DFT results

Calculations on VMoS<sub>2</sub>TeSe (Pm) with PBEsol+DMFT yield a linear specific heat coefficient γ of 19.866 mJ/(mol K²).

With r²SCAN, we obtain for the calcium bismuth copper oxide CaBi<sub>4</sub>Cu<sub>3</sub>O<sub>12</sub> (Im-3) an E<sub>hull</sub> of 123 meV/atom, a cohesive energy of the solid of 3.99 eV/atom, an electronic density of states at the Fermi level N(E<sub>F</sub>) of 0.10 per eV per atom, a bare electronic specific heat coefficient γ of 5.0 mJ/(mol K²), a mass density of 7.90 g/cm³ and a DFT+SOC formation energy of -1.044 eV/atom.

Calculations on CaFe<sub>2</sub>Al<sub>3</sub> intermetallic (P4/mmm) (on the lattice of CaRu2Al3) with PBEsol+DMFT yield a linear specific heat coefficient γ of 53.904 mJ/(mol K²).

With r²SCAN, we obtain for TiCu<sub>6</sub>Zn intermetallic (C2/m) an E<sub>hull</sub> of 18 meV/atom, a cohesive energy of the solid of 3.77 eV/atom, an electronic density of states at the Fermi level N(E<sub>F</sub>) of 0.34 per eV per atom, a bare electronic specific heat coefficient γ of 6.48 mJ/(mol K²) and a mass density of 8.37 g/cm³.

Calculations on Pd<sub>4</sub>Pt<sub>5</sub> intermetallic (I4/mmm) with PBEsol+DMFT yield a linear specific heat coefficient γ of 45.297 mJ/(mol K²).

With PBEsol+DMFT, we obtain for Ti<sub>3</sub>Sn intermetallic (Pm-3m) (+0.8% biaxial strain in the (001) plane) a linear specific heat coefficient γ of 17.912 mJ/(mol K²).

With r²SCAN, we obtain for the yttrium nickel aluminum germanide Y<sub>4</sub>Ni<sub>2</sub>AlGe<sub>4</sub> (C2/m) an E<sub>hull</sub> of 45 meV/atom, a cohesive energy of the solid of 4.92 eV/atom, an electronic density of states at the Fermi level N(E<sub>F</sub>) of 0.32 per eV per atom, a bare electronic specific heat coefficient γ of 8.4 mJ/(mol K²) and a mass density of 6.18 g/cm³.

Calculations on the iron tantalum fluoride FeTa<sub>2</sub>F<sub>12</sub> (P-1) with r2SCAN+U+rVV10 yield a constant-volume heat capacity at 50 K of 81 J/(mol K), a constant-volume heat capacity at 100 K of 166 J/(mol K), a constant-volume heat capacity at 200 K of 260 J/(mol K), a constant-volume heat capacity at 298 K of 306 J/(mol K), a constant-volume heat capacity at 600 K of 352 J/(mol K) and a constant-volume heat capacity at 1000 K of 366 J/(mol K).